Calculated properties

Within r2SCAN with HSE06 band edges, a substitutional N impurity at the O site in rhombohedral Sr2CaB2O6 in R-3m, #166 (remark: The perfect crystal gains by a distortion that a defect or a carrier set off in another calculation, so it is probably unstable at 0 K, and these numbers are for the undistorted form) is found to have a (+1/0) level relative to the valence band maximum of 0.34 eV, a (+1/0) level's depth below the conduction band minimum of 4.88 eV, a (0/-1) level relative to the valence band maximum of 2.45 eV and a (0/-1) level's depth below the conduction band minimum of 2.77 eV.

Within r2SCAN+rVV10 with HSE06 band edges, a substitutional C impurity at the As site in monoclinic Ga2InAs3 in Cc, #9 (site 4a at 0.36 0.41 0.11) is found to have a (0/-1) level relative to the valence band maximum of 0.02 eV and a (0/-1) level's depth below the conduction band minimum of 0.99 eV.

The Zn self-interstitial in 8H-zinc sulfide was studied in hybrid DFT (HSE06) (remark: further charges may be stable), where its (+2/+1) level relative to the valence band maximum equals 2.34 eV, its (+2/+1) level's depth below the conduction band minimum equals 1.05 eV, its (+1/0) level relative to the valence band maximum equals 2.45 eV and its (+1/0) level's depth below the conduction band minimum equals 0.93 eV.

Antisite Si on the Hf sublattice next to antisite Si on the Hf sublattice in zircon-type hafnium silicate was studied in hybrid DFT (HSE06), where its (+3/+2) level relative to the valence band maximum equals 0.40 eV, its (+3/+2) level's depth below the conduction band minimum equals 6.84 eV, its (+2/+1) level relative to the valence band maximum equals 0.86 eV, its (+2/+1) level's depth below the conduction band minimum equals 6.38 eV, its (+1/0) level relative to the valence band maximum equals 1.01 eV and its (+1/0) level's depth below the conduction band minimum equals 6.23 eV.

O on As's site in Al2SbAs in I-42d was studied in hybrid DFT (HSE06), where its (+1/-1) level relative to the valence band maximum equals 0.99 eV and its (+1/-1) level's depth below the conduction band minimum equals 0.84 eV.

Within r2SCAN+rVV10 with HSE06 band edges, interstitial O in β-PbO in Pbcm is found to have a (+2/0) level relative to the valence band maximum of 0.65 eV, a (+2/0) level's depth below the conduction band minimum of 2.31 eV, a (0/-2) level relative to the valence band maximum of 1.77 eV and a (0/-2) level's depth below the conduction band minimum of 1.19 eV.

Within hybrid DFT (HSE06), Au on Si's site next to interstitial Mn in diamond cubic Si in Fd-3m is found to have a (+1/0) level relative to the valence band maximum of 0.46 eV, a (+1/0) level's depth below the conduction band minimum of 0.69 eV, a (0/-1) level relative to the valence band maximum of 0.82 eV and a (0/-1) level's depth below the conduction band minimum of 0.33 eV.

Within r2SCAN+rVV10 with HSE06 band edges, Li on Mg's site in K2Mg2AsP in P4mm (remark: further charges may be stable) is found to have a (0/-1) level relative to the valence band maximum of 0.25 eV and a (0/-1) level's depth below the conduction band minimum of 2.02 eV.

A substitutional O impurity at the N site in cubic BiMg3N in Pm-3m, #221 was studied in hybrid DFT (HSE06), where its (+1/0) level relative to the valence band maximum equals 1.26 eV and its (+1/0) level's depth below the conduction band minimum equals 0.00 eV.

Within hybrid DFT (HSE06), a substitutional C impurity at the N site next to an Al-site vacancy in wurtzite aluminum nitride in P63mc, #186 (remark: C_N–v_Al(+5) can rearrange into a lower defect; C_N–v_Al(+5) may not be converged; C_N–v_Al(+4) can rearrange into a lower defect; C_N–v_Al(+4) may not be converged; C_N–v_Al can rearrange into a lower defect) is found to have a (+5/+4) level relative to the valence band maximum of 0.08 eV and a (+5/+4) level's depth below the conduction band minimum of 5.52 eV.

Antisite Sn on the Ba sublattice in orthorhombic SnBa3TeS4 in Cmcm, #63 was studied in hybrid DFT (HSE06) (remark: further charges may be stable; From another starting structure this defect rearranged the whole cell, so a lower form exists, its energies are upper limits, and its levels may be wrong), where its (+2/+1) level relative to the valence band maximum equals 0.27 eV, its (+2/+1) level's depth below the conduction band minimum equals 2.49 eV, its (+1/0) level relative to the valence band maximum equals 0.38 eV and its (+1/0) level's depth below the conduction band minimum equals 2.38 eV.

Antisite Zn on the Ca sublattice in cubic Zn3Ca3Te2O12 in Ia-3d, #230 was studied in r2SCAN with HSE06 band edges, where its (+1/0) level relative to the valence band maximum equals 0.83 eV and its (+1/0) level's depth below the conduction band minimum equals 3.40 eV.

Within DFT (r2SCAN), S on Ta's site in amorphous Ta2O5 (mean over sites) (remark: the same calculation in HSE06 failed its lab check; a learned potential made the glass) is found to have a (+1/0) level relative to the valence band maximum of 3.39 eV, a (0/-1) level relative to the valence band maximum of 0.94 eV and a (+1/-1) level relative to the valence band maximum of 2.16 eV.

Within r2SCAN with HSE06 band edges, antisite Si on the Mg sublattice in tetragonal CdMgSi2P4 in I-4, #82 is found to have a (+2/+1) level relative to the valence band maximum of 1.25 eV, a (+2/+1) level's depth below the conduction band minimum of 0.86 eV, a (+1/0) level relative to the valence band maximum of 1.63 eV and a (+1/0) level's depth below the conduction band minimum of 0.48 eV.

Se vacancy in TlCuThSe3 in Cmcm (site 8f at 0 0.37 0.57) was studied in r2SCAN+rVV10 with HSE06 band edges (remark: further charges may be stable), where its (+2/+1) level relative to the valence band maximum equals 0.96 eV, its (+2/+1) level's depth below the conduction band minimum equals 1.30 eV, its (+1/0) level relative to the valence band maximum equals 1.18 eV, its (+1/0) level's depth below the conduction band minimum equals 1.08 eV, its (0/-2) level relative to the valence band maximum equals 2.04 eV and its (0/-2) level's depth below the conduction band minimum equals 0.22 eV.

A Co-site vacancy in half-Heusler BiCoZr was studied in r2SCAN with HSE06 band edges, where its (+1/0) level relative to the valence band maximum equals 1.29 eV and its (+1/0) level's depth below the conduction band minimum equals 0.03 eV.

A substitutional B impurity at the Si site in sillimanite (Al2SiO5) was studied in r2SCAN with HSE06 band edges (remark: further charges may be stable), where its (0/-1) level relative to the valence band maximum equals 1.80 eV and its (0/-1) level's depth below the conduction band minimum equals 5.27 eV.

An O-site vacancy in cubic uranium trioxide in Pm-3m, #221 was studied in DD-RSH-CAM (remark: further charges may be stable; The perfect crystal gains by a distortion that a defect or a carrier set off in another calculation, so it is probably unstable at 0 K, and these numbers are for the undistorted form), where its (+2/+1) level relative to the valence band maximum equals 0.08 eV, its (+2/+1) level's depth below the conduction band minimum equals 4.45 eV, its (+1/0) level relative to the valence band maximum equals 3.68 eV and its (+1/0) level's depth below the conduction band minimum equals 0.85 eV.

Within r2SCAN with HSE06 band edges, a substitutional Si impurity at the P site in monoclinic Ca3Ge2P4 in P21/c, #14 (site 4e at 0.49 0.2 0.77) is found to have a (0/-1) level relative to the valence band maximum of 0.47 eV and a (0/-1) level's depth below the conduction band minimum of 0.90 eV.

Within r2SCAN with HSE06 band edges, the O self-interstitial in orthorhombic yttrium orthovanadate in Cmcm, #63 is found to have a (+2/+1) level relative to the valence band maximum of 0.74 eV, a (+2/+1) level's depth below the conduction band minimum of 4.13 eV, a (+1/0) level relative to the valence band maximum of 1.55 eV, a (+1/0) level's depth below the conduction band minimum of 3.32 eV, a (0/-1) level relative to the valence band maximum of 2.84 eV and a (0/-1) level's depth below the conduction band minimum of 2.04 eV.

A substitutional C impurity at the As site in orthorhombic Zn3LaAs3 in Pnma, #62 (site 4c at 0.41 0.25 0.38) was studied in r2SCAN with HSE06 band edges, where its (0/-1) level relative to the valence band maximum equals 0.01 eV and its (0/-1) level's depth below the conduction band minimum equals 0.44 eV.

A substitutional C impurity at the O site in monoclinic vanadium pentoxide in Cc, #9 (site 4a at 0.39 0.24 0.61) was studied in hybrid DFT (HSE06), where its (+4/+3) level relative to the valence band maximum equals 1.58 eV and its (+4/+3) level's depth below the conduction band minimum equals 1.39 eV.

Within DD-RSH-CAM, a substitutional Nd impurity at the Ag site in tetragonal AgKO in I4/mmm, #139 (remark: further charges may be stable; 4f levels left out) is found to have a (+2/+1) level relative to the valence band maximum of 2.41 eV, a (+2/+1) level's depth below the conduction band minimum of 1.84 eV, a (+1/0) level relative to the valence band maximum of 3.33 eV and a (+1/0) level's depth below the conduction band minimum of 0.92 eV.

Within DD-RSH-CAM, a substitutional Mg impurity at the Be site in β-beryllium oxide is found to have a (0/-2) level relative to the valence band maximum of 10.22 eV and a (0/-2) level's depth below the conduction band minimum of 1.12 eV.

N on O's site in AgCuO2 in C2/m was studied in r2SCAN with HSE06 band edges (remark: further charges may be stable), where its (+1/-1) level relative to the valence band maximum equals 0.11 eV and its (+1/-1) level's depth below the conduction band minimum equals 0.78 eV.

A substitutional F impurity at the S site in tetragonal BeCu2SiS4 in I-42m, #121 was studied in hybrid DFT (HSE06), where its (+1/-1) level relative to the valence band maximum equals 1.05 eV and its (+1/-1) level's depth below the conduction band minimum equals 1.66 eV.

Antisite Se on the As sublattice in tetragonal Al3AgAs2Se2 in P-4m2, #115 was studied in r2SCAN with HSE06 band edges, where its (+1/0) level relative to the valence band maximum equals 2.03 eV and its (+1/0) level's depth below the conduction band minimum equals 0.03 eV.

Within r2SCAN with HSE06 band edges, a S-site vacancy in monoclinic RuPS in P21/c, #14 is found to have a (+2/+1) level relative to the valence band maximum of 0.42 eV, a (+2/+1) level's depth below the conduction band minimum of 0.82 eV, a (+1/0) level relative to the valence band maximum of 0.69 eV, a (+1/0) level's depth below the conduction band minimum of 0.54 eV, a (0/-1) level relative to the valence band maximum of 0.95 eV and a (0/-1) level's depth below the conduction band minimum of 0.29 eV.

Within r2SCAN with HSE06 band edges, a substitutional Dy impurity at the Ba site in cubic Sn4Zn3BaO12 in Im-3, #204 (remark: 4f levels left out) is found to have a (+1/0) level relative to the valence band maximum of 2.95 eV and a (+1/0) level's depth below the conduction band minimum of 0.01 eV.

An As-site vacancy in rhombohedral GaZnAsS in R3m, #160 was studied in r2SCAN with HSE06 band edges (remark: further charges may be stable), where its (-2/-3) level relative to the valence band maximum equals 1.83 eV and its (-2/-3) level's depth below the conduction band minimum equals 0.09 eV.

Within r2SCAN with HSE06 band edges, H at an interstitial site in monoclinic Ag3RbS2 in C2/m, #12 (remark: further charges may be stable) is found to have a (+1/-1) level relative to the valence band maximum of 1.04 eV and a (+1/-1) level's depth below the conduction band minimum of 0.11 eV.

Within DD-RSH-CAM, interstitial Mo in rhombohedral YOF in R-3m (remark: further charges may be stable) is found to have a (+3/+2) level relative to the valence band maximum of 3.42 eV, a (+3/+2) level's depth below the conduction band minimum of 5.11 eV, a (+2/+1) level relative to the valence band maximum of 5.37 eV, a (+2/+1) level's depth below the conduction band minimum of 3.17 eV, a (+1/0) level relative to the valence band maximum of 6.93 eV and a (+1/0) level's depth below the conduction band minimum of 1.61 eV.